## ordered KZnP₀.₅As₀.₅ [No. 187]
r²SCAN results
volume of the conventional unit cell (6 atoms): 151.2 Å³
volume per atom: 25.21 Å³

## PbTaSe₂ (lead tantalum selenide) [No. 187]
OFR2 results
volume of the conventional unit cell: 95.16 Å³
number of formula units Z: 1

## Li₇O₂I₃ [No. 139]
vdW-DF3-opt1 results
volume of the conventional unit cell (24 atoms): 390.8 Å³

## CaLaY₂Te₄ (calcium lanthanum yttrium telluride) [No. 65]
TM results
volume of the conventional unit cell (16 atoms): 483.0 Å³

## intermetallic WCu [No. 129]
r²SCAN results
volume of the conventional unit cell: 1115 Å³
number of formula units Z: 40

## LiCoTiNbO₆ [No. 146]
r2SCAN+U results
volume of the conventional unit cell (hexagonal axes, 30 atoms): 314.1 Å³
volume per atom: 10.47 Å³

## TaSiP [No. 129]
HSE12s results
volume of the conventional unit cell (Z = 2): 88.67 Å³
volume per atom: 14.78 Å³

## Hg2Si5O12 [P-4]
PBE results
volume of the conventional unit cell (19 atoms): 621.7 Å³

## EuB6 [Pm-3m]
r²SCAN results
volume of the conventional unit cell (Z = 1): 71.62 Å³
volume per atom: 10.23 Å³

## ZrBe₂Ge₂ (zirconium beryllium germanide) [No. 139]
PBE results
volume of the conventional unit cell: 146.3 Å³
number of atoms in the cell: 10
volume per atom: 14.63 Å³

## Ir₃PtNiSi₅ (iridium platinum nickel silicide) [No. 99]
PBE results
volume of the conventional unit cell: 132.6 Å³
number of formula units Z: 1
volume per atom: 13.26 Å³

## Zr₂ZnC (zirconium zinc carbide) [No. 194]
r²SCAN results
volume of the conventional unit cell: 136.7 Å³
number of formula units Z: 2